First-principles data

GaRhSe₃ (space group Pnma) / r2SCAN+rVV10 shifted to the HSE06 gap / calculated onset energy in excess of the band gap E_g 0.13 eV / optical absorption edge at 10 μm⁻¹ (direct transitions only) 2.34 eV / α at 589 nm (direct transitions only) 0.59 per μm / ideal PCE at 0.5 μm absorber thickness (direct transitions only) 18.9 %
Na₂CaNpBr₈ (space group P2/m) / r2SCAN+rVV10 shifted to the HSE06 gap / calculated onset energy in excess of the band gap E_g 0.03 eV / optical absorption edge at 10 μm⁻¹ (direct transitions only) 5.07 eV / α at 589 nm (direct transitions only) 0.00 per μm / ideal PCE at 0.5 μm absorber thickness (direct transitions only) 13.1 %